Formula; Symmetry; System; measured; Method; Remark; Result
hexagonal Mo-Os compound MoOs3; P63/mmc, hexagonal; -; -; r²SCAN; -; calculated SOC-corrected band gap 0.00 eV
Mg3Pd12Sn; P4/mmm; -; -; r²SCAN; -; calculated SOC-corrected band gap 0.00 eV
Ta2CTe2; R-3m; -; -; HSE; -; calculated SOC-corrected band gap 0.00 eV
monoclinic Ge4Lu7O20Tl; Pc, monoclinic; -; -; HSE; -; calculated SOC-corrected band gap 3.83 eV
AgGaSe1.5S0.5; I-42d, tetragonal; random mixed crystal; -; HSE; -; "calculated SOC-corrected band gap 1.55 eV; calculated bowing constant of the band gap 0.19 eV"
tetragonal Ca2Ni4ZnSb3 (calcium nickel zinc antimonide); P-4m2, tetragonal; -; -; r²SCAN; -; calculated SOC-corrected band gap 0.00 eV
orthorhombic VW2B4 (vanadium tungsten boride); Immm, orthorhombic; -; -; r²SCAN; -; calculated SOC-corrected band gap 0.00 eV
Y2Sc2Sn2C; I4/mmm; -; -; HSE; -; calculated SOC-corrected band gap 0.00 eV
ScAu3Al7; R-3c; -; -; r²SCAN; -; calculated SOC-corrected band gap 0.00 eV
tetragonal Zr-Ru-Sn compound ZrRu4Sn3; I4/mmm, tetragonal; -; -; HSE; -; calculated SOC-corrected band gap 0.00 eV
orthorhombic Gd2AuGe (gadolinium gold germanide); Amm2, orthorhombic; -; -; r²SCAN; -; calculated SOC-corrected band gap 0.00 eV
tetragonal Mn-Cu-Sn compound MnCu5Sn2; P4/mmm, tetragonal; -; -; r²SCAN; -; calculated SOC-corrected band gap 0.00 eV
Nb3Au; Pm-3n; -; band gap = 0 eV (A15, a metal, no gap); r²SCAN; -; calculated SOC-corrected band gap 0.00 eV
GaTe0.114S0.886; P63/mmc; random alloy; -; HSE; The cell didn't keep the structure that is given, since the atoms of one kind of site moved 0.13 Å together, so its values are those of a distorted form; "calculated SOC-corrected band gap 2.24 eV; calculated lowest direct bandgap 2.52 eV"
monoclinic Cl2Po2Th; C2/m, monoclinic; -; -; HSE; -; calculated SOC-corrected band gap 0.00 eV
tetragonal Pt-Ag compound Pt3Ag2; I4/mmm, tetragonal; -; -; r²SCAN; -; calculated SOC-corrected band gap 0.00 eV
hexagonal La-Ni-Rh-Sn compound La3NiRh2Sn3; P-62m, hexagonal; -; -; r²SCAN; -; calculated SOC-corrected band gap 0.00 eV
trigonal YBiRuO6 (yttrium bismuth ruthenium oxide); P-31c, trigonal; -; -; r²SCAN; -; calculated SOC-corrected band gap 0.00 eV
rhombohedral Li3CmTe3; R-3, rhombohedral; -; -; r²SCAN+rVV10; -; calculated SOC-corrected band gap 1.59 eV
W0.057Mo0.943Se2; R3m, rhombohedral; random mixed crystal; -; HSE; -; "calculated SOC-corrected band gap 1.39 eV; calculated lowest direct bandgap 1.89 eV; calculated bowing constant of the band gap -0.05 eV"
TaNiS5; Cmcm; -; -; r²SCAN+rVV10; -; calculated SOC-corrected band gap 0.00 eV
hexagonal YPt4B (yttrium platinum boride); P6/mmm, hexagonal; -; -; r²SCAN; -; calculated SOC-corrected band gap 0.00 eV
orthorhombic MgPdIr2O6 (magnesium palladium iridium oxide); Cmmm, orthorhombic; -; -; r²SCAN; -; calculated SOC-corrected band gap 0.00 eV
tetragonal Ni-Pt compound Ni3Pt; P4/mmm, tetragonal; -; -; r²SCAN; -; calculated SOC-corrected band gap 0.00 eV